Calculated properties

| formula | symmetry | method | result |
|---|---|---|---|
| AgInP2Se6 | P-31c | PBE | conventional cell volume (Z = 2) 566.2 Å³ |
| AgCuIn2Se2Te2 | P1 | r²SCAN | conventional cell volume 232.6 Å³; number of atoms in the cell 8 |